First-principles data

orthorhombic RuMn5 (space group Cmmm)
functional: r2SCAN
remark: metallic, and in good metals electrons carry most of the heat
bulk over shear modulus: 2.09
longitudinal sound speed: 4.84 km/s
transverse sound speed: 2.62 km/s
mean sound speed: 2.92 km/s
Debye temperature: 360 K
minimum lattice thermal conductivity: 0.96 W/(m K)

trigonal Fe7Se8 (space group P3121)
functional: r2SCAN shifted to the HSE06 gap
refractive index at 589 nm (across c): 4.05
refractive index at 589 nm (along c): 4.23